Computed values

trigonal K₆Co₃Br₁₄ in No. 143 | r²SCAN+U+rVV10 | cell volume (23 atoms): 734.6 Å³ | volume per atom: 31.94 Å³
tetragonal Fe₂PtPd in No. 139 | EAM (force field) | unit cell volume: 416.2 Å³ | number of atoms in the cell: 32
triclinic Zn₂SnSiSbP₃ in No. 1 | PET-MAD-S 1.6 (machine-learned potential) | cell volume V: 181.1 Å³ | number of formula units Z: 1
CaMgAgInSe4 in I-4 | N12 | unit cell volume: 458.6 Å³ | number of formula units Z: 2